When tetragonal TiClF3 in I41/a is calculated with r2SCAN meta-GGA, the unit cell volume is 1408 Å³ and the number of formula units Z is 16.
We ran r2SCAN+rVV10 on Ba5Sb2O2 in P4/mmm and found that its unit cell volume (9 atoms) is 298.1 Å³.
When Hg2SeS in P3m1 is calculated with MACE-MPA-0 (machine-learned potential), the unit cell volume is 116.3 Å³, the number of formula units Z is 1 and the volume per atom is 29.07 Å³.
When rhombohedral TiZrHfSe6 in R3 is calculated with PBE+D3(BJ), the unit cell volume (hexagonal axes) is 621.7 Å³, the number of formula units Z is 3 and the volume per atom is 23.03 Å³.
We ran r2SCAN meta-GGA on orthorhombic NbTlF8 in Amm2 and found that its unit cell volume is 269.0 Å³ and its number of atoms in the cell is 20.
When tetragonal phosphorus (P) in P42/mnm is calculated with r2SCAN+rVV10, the unit cell volume is 74.93 Å³ and the number of atoms in the cell is 4.
When fcc calcium is calculated with DFT (PBEsol), the unit cell volume is 162.3 Å³ and the number of atoms in the cell is 4.
When orthorhombic Cu3ReAs2Se2 in Cmm2 is calculated with r2SCAN meta-GGA, the unit cell volume (16 atoms) is 338.1 Å³.
We ran PET-OMat-S (machine-learned potential) on monoclinic ZnLuF5 in C2/c and found that its unit cell volume is 404.2 Å³ and its number of formula units Z is 4.
We ran r2SCAN+rVV10 on triclinic Ge2W8Se13S16 in P-1 and found that its unit cell volume (39 atoms) is 857.6 Å³.
We ran r2SCAN meta-GGA on tetragonal BeCo4Mn2Si in P4/mmm and found that its unit cell volume (8 atoms) is 83.28 Å³.
We ran DFT (PBEsol) on W3TaRh2 in Fmm2 and found that its unit cell volume (24 atoms) is 378.6 Å³.
When orthorhombic CeAsO4F in Pnma is calculated with r2SCAN+rVV10, the unit cell volume (Z = 4) is 407.7 Å³ and the volume per atom is 14.56 Å³.
When Co2Rh2NiAg in Amm2 is calculated with DFT (PBEsol), the unit cell volume is 151.6 Å³, the number of formula units Z is 2 and the volume per atom is 12.63 Å³.
When rhombohedral mercury titanate (HgTiO3) in R-3c is calculated with r2SCAN meta-GGA, the unit cell volume (hexagonal axes) is 342.6 Å³, the number of atoms in the cell is 30 and the volume per atom is 11.42 Å³.
We ran DFT (PBE) on rhombohedral Al3GaUTh in R3m and found that its unit cell volume (hexagonal axes, 18 atoms) is 368.3 Å³ and its volume per atom is 20.46 Å³.
When orthorhombic Rh3TaZr2 in Immm is calculated with r2SCAN meta-GGA, the unit cell volume (Z = 2) is 211.0 Å³ and the volume per atom is 17.58 Å³.
We ran r2SCAN meta-GGA on cubic FeMoTi2 in Fm-3m and found that its unit cell volume is 234.1 Å³, its number of formula units Z is 4 and its volume per atom is 14.63 Å³.
We ran r2SCAN meta-GGA on monoclinic AlAu3 in C2/m and found that its unit cell volume (Z = 2) is 135.4 Å³.
We ran r2SCAN meta-GGA on tetragonal Sr2Ge2Bi in P4/mbm and found that its unit cell volume is 288.8 Å³, its number of atoms in the cell is 10 and its volume per atom is 28.88 Å³.
We ran r2SCAN+rVV10 on orthorhombic cesium nitrite (CsNO2) in Imm2 and found that its unit cell volume (8 atoms) is 196.1 Å³ and its volume per atom is 24.51 Å³.
When trigonal Al7Zr6B16 in P-3m1 is calculated with r2SCAN meta-GGA, the unit cell volume (29 atoms) is 324.5 Å³.
When orthorhombic Hf48Mg15GeN16 in Fmm2 is calculated with DFT (PBEsol), the unit cell volume is 5536 Å³ and the number of atoms in the cell is 320.
We ran DFT (PBEsol) on rhombohedral AlGaO3 in R32 and found that its unit cell volume (hexagonal axes) is 274.4 Å³ and its number of formula units Z is 6.